DFT results

AuRhFe2 (I4/mmm, #139) was studied in PBEsol, where its cell volume (Z = 2) equals 107.8 Å³.
Within PBEsol, ordered In0.4Ga0.2Al0.4P (Imm2, #44) is found to have a cell volume of 443.9 Å³, a number of atoms in the cell of 20 and a volume per atom of 22.19 Å³.
Within LDA, SrTlSCl (R3m, #160) is found to have a cell volume (hexagonal axes, 12 atoms) of 339.7 Å³ and a volume per atom of 28.31 Å³.
Within r2SCAN, Ga2BeSe4 (I-4, #82) is found to have a cell volume (Z = 2) of 313.5 Å³.
Within revTPSS, AlAu2Mg (Fm-3m, #225) is found to have a cell volume (16 atoms) of 264.6 Å³.
Within WC, Pt2MgGa (P4/mmm) is found to have a cell volume (4 atoms) of 60.66 Å³.
Ta2Ru3Ti (P-3m1, #164) was studied in PBEsol, where its cell volume equals 90.32 Å³ and its number of formula units Z equals 1.
orthorhombic scandium tungstate was studied in r2SCAN, where its cell volume equals 1251 Å³ and its number of formula units Z equals 4.
Within r2SCAN, CuKCl2F (P-1, #2) is found to have a cell volume (10 atoms) of 219.9 Å³.
Within SevenNet-0 (machine-learned potential), Al6GaSb4As3 (R3m, #160) is found to have a cell volume (hexagonal axes) of 1140 Å³ and a number of atoms in the cell of 42.
beta-manganese monoboride was studied in optB88-vdW, where its cell volume equals 66.88 Å³ and its number of atoms in the cell equals 8.
Within r2SCAN, CsRbWF6 (P3m1) is found to have a cell volume of 160.7 Å³, a number of atoms in the cell of 9 and a volume per atom of 17.86 Å³.
Kr (krypton) (Im-3m, #229) was studied in PET-OMAD-S+D3(BJ) (machine-learned potential), where its cell volume (2 atoms) equals 181.9 Å³.
InAg (P3m1, #156) was studied in PBEsol, where its cell volume equals 81.41 Å³, its number of formula units Z equals 2 and its volume per atom equals 20.35 Å³.
Within PET-OMat-S (machine-learned potential), Zn3MnS2Te2 (R-3m, #166) is found to have a cell volume (hexagonal axes) of 490.5 Å³ and a number of formula units Z of 3.
BaCs2H4 (I4/mmm, #139) was studied in r2SCAN, where its cell volume (Z = 2) equals 420.1 Å³.